crystal & functional & remark & thermopower at 300 K [μV/K] \\
\hline
amorphous Zr62Ni21Cu17 & r2SCAN & a learned potential made the glass; not converged & 1.7 \\